Calculated properties

Formula	Space group	Method	Result
trigonal Mg$_{2}$Y$_{3}$Al	P$\bar{3}$m1	r²SCAN+SOC	unit cell volume 156.0 Å³; number of formula units Z 1
cubic Ti$_{2}$MoPd	Fm$\bar{3}$m	PET-OMAD-S (machine-learned potential)	unit cell volume (16 atoms) 240.6 Å³
hexagonal BaZnBe$_{2}$O$_{4}$	P$\bar{6}$2c	r2SCAN	unit cell volume (Z = 2) 193.0 Å³
tetragonal HoNiP	I4$_{1}$md	PBE	unit cell volume 602.3 Å³; number of formula units Z 12
trigonal ordered GaTe$_{0.5}$Se$_{0.25}$S$_{0.25}$	P3m1	MACE-MPA-0+D3(BJ) (machine-learned potential)	unit cell volume 422.7 Å³; number of atoms in the cell 16; volume per atom 26.42 Å³
orthorhombic Y$_{3}$O$_{4}$Cl	Cmcm	HSE06	unit cell volume 540.5 Å³; number of formula units Z 4
tetragonal FeSb$_{2}$O$_{6}$	P4$_{2}$/mnm	PBE	unit cell volume (Z = 2) 215.8 Å³
hexagonal CdTe	-	SevenNet-0 (machine-learned potential)	unit cell volume 145.7 Å³; number of atoms in the cell 4